Calculated properties

When Cr2 Pu1 Se6 Tl3 (space group C2/m) is calculated with r²SCAN+rVV10, the cell volume (Z = 2) is 601.2 Å³ and the volume per atom is 25.05 Å³.
When Fe1 Ir4 Ni2 Pd1 (space group Pm) is calculated with DFT (PBEsol), the cell volume is 103.8 Å³ and the number of atoms in the cell is 8.
We ran DFT (PBE) on L12 Fe<sub>3</sub>Pt (space group Pm-3m) and found that its cell volume is 52.40 Å³, its number of atoms in the cell is 4 and its volume per atom is 13.10 Å³.
We ran PET-OMat-S (machine-learned potential) on BaZn2GaSn (space group Fmm2) and found that its cell volume (20 atoms) is 493.0 Å³.
We ran DFT (PBEsol) on cubic ZrO<sub>2</sub> (space group Fm-3m) and found that its cell volume (12 atoms) is 129.9 Å³ and its volume per atom is 10.82 Å³.
We ran DFT (r2SCAN) on SrBeO2 (space group R-3c) and found that its cell volume (hexagonal axes, Z = 18) is 940.3 Å³ and its volume per atom is 13.06 Å³.
We ran DFT (r2SCAN) on SrZn2MoN4 (space group Pnma) and found that its cell volume (Z = 4) is 442.6 Å³.
We ran hybrid DFT (HSE06) on F6 K2 Ti1 (space group P6<sub>3</sub>mc) and found that its cell volume (18 atoms) is 284.8 Å³.
We ran DFT (PBE) on Hf2 O6 Pb1 Sr1 (space group P4/mmm) and found that its cell volume is 143.6 Å³ and its number of formula units Z is 1.
When F3 O1 Rb2 Sc1 (space group Immm) is calculated with DFT (r2SCAN), the cell volume is 241.4 Å³ and the number of atoms in the cell is 14.
We ran DFT (r2SCAN) on Bi1 Br1 Pb2 (space group R-3m) and found that its cell volume (hexagonal axes, 12 atoms) is 419.7 Å³.
When Al1 C1 Co2 Fe1 (space group P4/mmm) is calculated with DFT (PBEsol), the cell volume is 49.97 Å³ and the number of atoms in the cell is 5.
We ran r²SCAN+rVV10 on ordered InI<sub>0.5</sub>Cl<sub>0.5</sub> (space group I-4m2) and found that its cell volume is 518.4 Å³, its number of atoms in the cell is 16 and its volume per atom is 32.40 Å³.
We ran MACE-MPA-0 (machine-learned potential) on MgAs2S6 (space group C2/m) and found that its cell volume is 419.8 Å³ and its number of atoms in the cell is 18.
When Al1 Ca4 Ga3 O10 (space group C2) is calculated with DFT (r2SCAN), the cell volume is 428.2 Å³, the number of formula units Z is 2 and the volume per atom is 11.89 Å³.
When LaZrAs2 (space group R-3m) is calculated with DFT (r2SCAN), the cell volume (hexagonal axes) is 292.1 Å³, the number of formula units Z is 3 and the volume per atom is 24.34 Å³.
We ran r²SCAN+U on Au5 O4 V1 (space group P-1) and found that its cell volume (80 atoms) is 1268 Å³ and its volume per atom is 15.85 Å³.
We ran r²SCAN-L on Ba1 In2 Mg1 Pd2 (space group P-3m1) and found that its cell volume is 149.5 Å³, its number of atoms in the cell is 6 and its volume per atom is 24.91 Å³.
When Cu5 Ni1 Zn2 (space group Pmmm) is calculated with PET-OMat-S (machine-learned potential), the cell volume is 97.45 Å³ and the number of formula units Z is 1.
We ran hybrid DFT (HSE06) on B2 N8 Sc3 Y3 (space group R3m) and found that its cell volume (hexagonal axes, Z = 3) is 524.9 Å³ and its volume per atom is 10.94 Å³.
When Mg6SSe5 (space group C2/m) is calculated with DFT (PBEsol), the cell volume (Z = 2) is 473.4 Å³.
When Al1 In1 Li2 S2 Se2 (space group C2) is calculated with DFT-LDA, the cell volume is 348.9 Å³ and the number of formula units Z is 2.
When AlSb (space group F-43m) is calculated with DFT (PBEsol), the cell volume is 234.7 Å³ and the number of atoms in the cell is 8.
When MoWN2 (space group Imm2) is calculated with PET-OMat-S (machine-learned potential), the cell volume is 82.09 Å³ and the number of formula units Z is 2.